DFT results

Within DFT-r2SCAN, MnV5 (space group C2/m) is found to have a states at the Fermi level per eV per atom of its element (V 3d) of 0.93 and a states at the Fermi level per eV per atom of its element (Mn 3d) of 0.60.

Within DFT-r2SCAN, Al5Zn3Ca2 (space group P-4m2) is found to have a states at the Fermi level per eV per atom of its element (Ca 3d) of 0.30, a states at the Fermi level per eV per atom of its element (Zn 3d) of 0.008 and a states at the Fermi level per eV per atom of its element (Al 3p) of 0.26.

Within DFT-r2SCAN, Pt4RhHf (space group C2/m) is found to have a states at the Fermi level per eV per atom of its element (Hf 5d) of 0.20, a states at the Fermi level per eV per atom of its element (Rh 4d) of 1.49 and a states at the Fermi level per eV per atom of its element (Pt 5d) of 0.58.

PbPtRb (space group C2/m) was studied in DFT-r2SCAN, where its states at the Fermi level per eV per atom of its element (Pt 5d) equals 0.22, its states at the Fermi level per eV per atom of its element (Pb 6s) equals 0.026 and its states at the Fermi level per eV per atom of its element (Pb 6p) equals 0.49.

Cu2TlK2Cl6 (space group C2/m) was studied in r2SCAN+U+rVV10, where its states at the Fermi level per eV per atom of its element (Tl 6s) equals 0.069, its states at the Fermi level per eV per atom of its element (Tl 6p) equals 0.018, its states at the Fermi level per eV per atom of its element (Cu 3d) equals 1.51 and its states at the Fermi level per eV per atom of its element (Cl 3p) equals 0.37.

Within DFT-r2SCAN, Sn2ZnBa2 (space group C2/m) is found to have a states at the Fermi level per eV per atom of its element (Ba 5d) of 0.053, a states at the Fermi level per eV per atom of its element (Zn 3d) of 0.001, a states at the Fermi level per eV per atom of its element (Sn 5s) of 0.006 and a states at the Fermi level per eV per atom of its element (Sn 5p) of 0.041.

Within DFT-r2SCAN, Co2BaN2 (space group I4/mcm) is found to have a states at the Fermi level per eV per atom of its element (Ba 5d) of 0.18, a states at the Fermi level per eV per atom of its element (Co 3d) of 0.32 and a states at the Fermi level per eV per atom of its element (N 2p) of 0.088.

Within DFT-r2SCAN, CuPd4Sr2Si3 (space group P-4m2) is found to have a states at the Fermi level per eV per atom of its element (Sr 4d) of 0.45, a states at the Fermi level per eV per atom of its element (Pd 4d) of 0.28, a states at the Fermi level per eV per atom of its element (Cu 3d) of 0.14 and a states at the Fermi level per eV per atom of its element (Si 3p) of 0.67.